First-principles data

Within r²SCAN, La2IrPdCu intermetallic [P4/nmm] is found to have a unscreened plasma energy of free electrons of 3.25 eV, a least unscreened plasma energy over polarisations of 1.87 eV, a lowest plasmon of 10.82 eV, a sunlight absorbed by an opaque piece of 45 %, a daylight through a 10 nm film of 23 % and a width of hyperbolic range of 0.00 eV.
Within r²SCAN, Ca3YZr2N6 [C2/m] is found to have an elastic constant (C11) of 311 GPa, an elastic constant (C12) of 92.6 GPa, an elastic constant (C13) of 77.6 GPa, an elastic constant (C22) of 311 GPa, an elastic constant (C23) of 77.5 GPa and an elastic constant (C33) of 286 GPa.
H at an interstitial site adjacent to a substitutional N impurity at the O site in rutile tin dioxide was studied in HSE (remark: N_O–H_i(+5) may not be converged; the host may rearrange around N_O–H_i(+5)), where its metastable transition level above valence band (+5/+4) equals 0.76 eV and its metastable transition level below conduction band (+5/+4) equals 2.08 eV.
Sc3HfRu4 intermetallic [R-3m] was studied in r²SCAN, where its mean Bader basin volume (Sc) equals 9.9 Å³, its mean Bader basin volume (Hf) equals 13.2 Å³ and its mean Bader basin volume (Ru) equals 22.0 Å³.